K4RuIrO6 in C2 was studied in PBE, where its cell volume equals 345.4 Å³, its number of formula units Z equals 2 and its volume per atom equals 14.39 Å³.
Within revTPSS, tetragonal RuRh3Ga4 in P4/mmm is found to have a unit cell volume of 107.3 Å³ and a number of atoms in the cell of 8.
Within r²SCAN, K3NaO2 in P-3m1 (remark: doubtful: it relaxed to a cell whose proportions differ from the given one's by over 8%) is found to have a conventional cell volume of 294.0 Å³ and a number of atoms in the cell of 12.
orthorhombic Tl2UO4 in Cmce was studied in r²SCAN, where its unit cell volume equals 546.6 Å³ and its number of formula units Z equals 4.